Formula; Symmetry; Theory; Calculated gap of one spin [eV]
tetragonal CaF₈GdNa₂; I-4m2; HSE; 9.70
NaNi3(CO3)4; R32; HSE; 5.34
orthorhombic MnSe₂; Cmce; HSE; 1.63
trigonal F₉NaRb₃Zn₂; P-3m1; HSE; 8.07
trigonal Br₆Eu₂Tl; P-31m; HSE; 4.96
monoclinic Mn₂NbSe₆; C2/m; HSE; 0.45
orthorhombic CsF₂NpS; Cmcm; HSE; 3.54
monoclinic CaCo₃Fe₅O₂₄Sr₇; Cm; HSE; 1.69
CaLa7Mn8O24; Pm-3m; HSE; 4.72
Ni2PaTeO8; Cmmm; HSE; 3.59
monoclinic Ca₂Ni₉O₁₃; C2/m; HSE; 3.50